- monoclinic HfNi<sub>3</sub>P<sub>2</sub> (hafnium nickel phosphide) (C2/m): r2SCAN nearest-neighbour Ni–P distance 2.13 angstrom, nearest-neighbour Hf–P distance 2.73 angstrom, nearest-neighbour Hf–Ni distance 2.74 angstrom
- tetragonal CaCo<sub>2</sub>B<sub>2</sub>N (I4/mmm): r2SCAN nearest-neighbour B–N distance 1.44 angstrom, nearest-neighbour Co–B distance 2.09 angstrom, nearest-neighbour Ca–N distance 2.44 angstrom
- triclinic NaInMo<sub>2</sub>O<sub>8</sub> (sodium indium molybdenum oxide) (P-1): r2SCAN nearest-neighbour Mo–O distance 1.71 angstrom, nearest-neighbour In–O distance 2.13 angstrom, nearest-neighbour Na–O distance 2.20 angstrom
- LaPdAl6 (P4/mmm): r2SCAN smallest aluminum–aluminum separation d<sub>min</sub> 2.51 angstrom, nearest-neighbour Pd–Al distance 2.56 angstrom, nearest-neighbour La–Al distance 3.31 angstrom
- triclinic Co<sub>2</sub>Mn<sub>3</sub>Sn(PO<sub>4</sub>)<sub>6</sub> (P1): r²SCAN+U nearest-neighbour P–O distance 1.48 angstrom, nearest-neighbour Mn–O distance 1.85 angstrom, nearest-neighbour Sn–O distance 1.99 angstrom, nearest-neighbour Co–O distance 2.03 angstrom
- orthorhombic Ra<sub>2</sub>In<sub>2</sub>O<sub>5</sub> (radium indium oxide) (Ima2): r2SCAN nearest-neighbour In–O distance 2.05 angstrom, nearest-neighbour Ra–O distance 2.73 angstrom
- tetragonal FeAl<sub>5</sub> intermetallic (I4/mcm): r2SCAN nearest-neighbour Fe–Al distance 2.38 angstrom
- rhombohedral Gd<sub>2</sub>AuAl<sub>6</sub>Si<sub>4</sub> (gadolinium gold aluminum silicide) (R-3m): r2SCAN nearest-neighbour Al–Si distance 2.50 angstrom, nearest-neighbour Au–Al distance 2.55 angstrom, nearest-neighbour Gd–Si distance 2.98 angstrom
- rhombohedral Pt<sub>3</sub>Te<sub>2</sub> (platinum telluride) (R32): r2SCAN nearest-neighbour Pt–Te distance 2.66 angstrom
- hexagonal Sc<sub>2</sub>NiP<sub>2</sub> (scandium nickel phosphide) (P6<sub>3</sub>/mmc): r2SCAN nearest-neighbour Ni–P distance 2.19 angstrom, nearest-neighbour Sc–P distance 2.65 angstrom
- CaLaNi6Pt2B2 (P6/mmm): r2SCAN nearest-neighbour Ni–B distance 2.03 angstrom, nearest-neighbour Ni–Pt distance 2.61 angstrom, nearest-neighbour La–Ni distance 2.92 angstrom, nearest-neighbour Ca–Pt distance 2.97 angstrom
- LiCrUSe4 (Imma): r2SCAN nearest-neighbour Li–Se distance 2.53 angstrom, nearest-neighbour Cr–Se distance 2.59 angstrom, nearest-neighbour U–Se distance 2.81 angstrom